DFT results

CuAuGa2S4 (No. 82) by HSE06+SOC -> undoped electrical conductivity over relaxation time along the a axis at 900 K 0.00034 ×10¹⁸ per Ω m s, intrinsic c-axis conductivity normalised by the relaxation time τ at 900 K 0.00035 ×10¹⁸ per Ω m s
Ta2TeS3 (Imm2) by r2SCAN+rVV10 -> reflectance at 450 nm 29 %, reflectance at 550 nm 28 %, reflectance at 633 nm 22 %, reflectance at 650 nm 21 %
La3Ni6Ga2 (Im-3m) by r2SCAN -> ħω_p (intraband, unscreened) 1.84 eV, lowest plasmon excitation energy 12.96 eV, plasmonic figure of merit −ε′/ε″ at 633 nm 0.46, solar-weighted absorptance of an optically thick sample 38 %, visible light transmission (VLT) through a 10 nm film 23 %, interband ε_2 averaged over 800–2500 nm 48
Sr4Bi2O (No. 139), (001) face, Sr-terminated, with Bi beneath by r2SCAN+rVV10 -> calculated band gap energy at the crystal face 0.87 eV
Ti6BBi2 (No. 189) by r2SCAN -> small-sphere absorption in water over the 400–700 nm range 13 μm²/μm³, small-sphere absorption in water over the 700–1350 nm range 4.2 μm²/μm³
Ca2Pt4Ge3 (Cmce) by r2SCAN -> density of states at the Fermi energy 0.44 per eV per atom
Sn4GeTe5 (No. 79) by HSE06+SOC -> undoped Seebeck coefficient α at 300 K (scattering rate ∝ DOS) 240 uV/K, undoped Seebeck coefficient α at 600 K (scattering rate ∝ DOS) 113 uV/K, undoped Seebeck coefficient α at 900 K (scattering rate ∝ DOS) 75 uV/K
cubic FeNi3 (111)/rhombohedral GeSb2Te4 (0001) junction by r2SCAN+rVV10 -> minimum distance across the interface d_min 2.57 angstrom
Zr3Pd4Ge4 (No. 71) by r2SCAN -> reflectance at 450 nm 51 %, reflectance at 550 nm 49 %, reflectance at 633 nm 49 %, reflectance at 650 nm 50 %
Pt4SeS3 (No. 115) by HSE06 -> volume 19.3 Å3/atom
CsCrCl3 (No. 15), T/K = 300 by r2SCAN+U+rVV10 -> frequency ω at which the normalized cumulative κ_L reaches 50% 35 cm-1, frequency ω at which the normalized cumulative κ_L reaches 90% 118 cm-1
F-43m CdTe(110) on P-31m CdAs2O6(10-11) by r2SCAN+rVV10 with HSE06 band edges -> valence band step from the substrate to the film 3.32 eV, conduction band step from the substrate to the film 0.386 eV
Cs3Ge2I4Br3 (No. 71) by r2SCAN+rVV10 -> calculated E_g^dir 0.92 eV, calculated band gap with SOC 0.85 eV
Cu3Ni2RhO6 (No. 12) by r2SCAN+U -> d_NN(Cu–O) 1.82 angstrom, d_NN(Rh–O) 1.99 angstrom, d_NN(Ni–O) 2.02 angstrom
3C-Ag (100)/B1 KF (100) contact by r2SCAN+rVV10 with HSE06 band edges (remark: this method failed a lab check: a barrier's change between two metals on one substrate) -> Φ_Bn 3.53 eV, Φ_Bp 4.87 eV
ScZn2In (No. 38) by r2SCAN -> orbital-resolved DOS at E_F for Sc 3d (eV⁻¹ per Sc atom) 0.77, orbital-resolved DOS at E_F for Zn 3d (eV⁻¹ per Zn atom) 0.008, orbital-resolved DOS at E_F for In 5s (eV⁻¹ per In atom) 0.017, orbital-resolved DOS at E_F for In 5p (eV⁻¹ per In atom) 0.27